Crystal; Space group; Functional; Remark; Total magnetic moment [μB/formula unit]
Co4Si; I4/m; r²SCAN; -; 6.38
Ba2CaOsO6; I4/m; PBEsol; not the ground state; 1.69
RuMo17S36; Amm2; HSE06+D3; -; 0.00
BaCa2(O2)3; C2/c; r²SCAN; -; 0.00
Lu2Tl; P63/mmc; r²SCAN; the magnetic order is undecided; 0.68
HfW3O8; P3m1; r²SCAN; -; 0.00
Sc2GeS5; C2/c; r2SCAN+rVV10; -; 0.00
ScPd2Sn2; Pmmn; r2SCAN+rVV10; -; 0.00
Bi2NiFeO6; R3; r2SCAN+U; -; 0.00
spinel CoCr2O4; Fd-3m; PBE; -; 0.00
Ti5Co4Al; P4/mmm; PBEsol; -; 2.23
Rb2PdSe2; Immm; r2SCAN+rVV10; -; 0.00
CsRh2P2; I4/mmm; r²SCAN; -; 0.00
La11Ni4Ag9; Cmmm; r2SCAN+rVV10; -; 0.00
KYNi2Te4; P4mm; r2SCAN+rVV10; -; 0.00
Mg3Pd2Au2; I4/mmm; r²SCAN; -; 0.00
PaAs2; P4/nmm; PBE; -; 0.00
SmInTe2; R-3m; PBEsol; another spin order may be lower; 5.54
AgPS; Pnma; r2SCANh; -; 0.00
TiTa3O6; R-3; PBE; -; 0.00
Co2Pt2Cu5; Imm2; PBEsol; another spin order may be lower; 4.00
Sr2SbBr; R-3m; r2SCAN+rVV10; -; 0.00
Na7AuSc6O14; P-1; r²SCAN; -; 0.00
Mg5Cu2Ge; I4/mcm; r²SCAN; -; 0.00
rutile VO2; P42/mnm; WC; -; 0.99
Y2MnFeO6; P21/c; r²SCAN; -; 4.0
Pd2TiO4; P2/m; HSEsol; -; 0.00
CsTi3Bi5; P6/mmm; SCAN; -; 0.00
La3Zn2Ga9; Immm; r²SCAN; -; 0.00
CsTi2Bi2N; P4/mmm; r2SCAN+rVV10; -; 0.00
Ca2FeRuSi2; P-4m2; r2SCAN+rVV10; -; 0.00
Ta6PdTe; Cmcm; r²SCAN; -; 0.00